Simulation summary

orthorhombic IrTaB in #51 by r2SCAN → volume of the conventional unit cell 223.4 Å³, number of atoms in the cell 18